At the r2SCAN level, In6MgSn2 (P-3m1) shows a reflectance (450 nm) of 88 %, a reflectance (550 nm) of 87 %, a reflectance (633 nm) of 87 % and a reflectance (650 nm) of 87 %.
According to r2SCAN, Ta6NbRu5 (Immm) has a reflectance (450 nm) of 58 %, a reflectance (550 nm) of 56 %, a reflectance (633 nm) of 57 % and a reflectance (650 nm) of 57 %.
At the r2SCAN level, ordered Mg0.75Zn0.25Ga3 (P4/mmm) shows a reflectance (450 nm) of 89 %, a reflectance (550 nm) of 89 %, a reflectance (633 nm) of 90 % and a reflectance (650 nm) of 90 %.
At the r2SCAN level, Al7Ba2Cd (P-4m2) shows a reflectance (450 nm) of 63 %, a reflectance (550 nm) of 61 %, a reflectance (633 nm) of 60 % and a reflectance (650 nm) of 59 %.
According to r2SCAN, ThAl3 (P63/mmc) has a reflectance (450 nm) of 64 %, a reflectance (550 nm) of 66 %, a reflectance (633 nm) of 65 % and a reflectance (650 nm) of 65 %.
According to r2SCAN, SrNiIrZn (R3m) has a reflectance (450 nm) of 42 %, a reflectance (550 nm) of 45 %, a reflectance (633 nm) of 49 % and a reflectance (650 nm) of 49 %.
According to r2SCAN, NiSn4 (Ccce) has a reflectance (450 nm) of 71 %, a reflectance (550 nm) of 71 %, a reflectance (633 nm) of 73 % and a reflectance (650 nm) of 73 %.
At the r2SCAN level, Ca4In2Mg3 (P-3m1) shows a reflectance (450 nm) of 60 %, a reflectance (550 nm) of 59 %, a reflectance (633 nm) of 60 % and a reflectance (650 nm) of 61 %.